Calculations on Ba2LaO6W in P2_1/c with r2SCAN+U yield a formation energy relative to the convex hull of 32 meV atom⁻¹ and a ρ of 7.17 g cm⁻³.
Calculations on Hf4Fe3Cu in P4/mmm with r²SCAN yield a NN Hf–Fe separation of 2.70 Å and a NN Hf–Cu separation of 2.80 Å.
With r²SCAN, we obtain for GeSe2O6 in P21/c (+0.5% biaxial strain in the (100) plane) (remark: without LO-TO splitting) an ω_max(Γ) of 857 cm-1.
Calculations on an Al-on-Ti substitution in Ca2O8Ti3 in C2/m (site 2a at 0 0 0, in the growth that favours it most) with r2SCAN with HSE06 band edges (remark: further charges may be stable) yield a formation energy at the VBM for charge state 0 of 1.81 eV and a formation energy at the VBM for charge state -1 of 2.82 eV.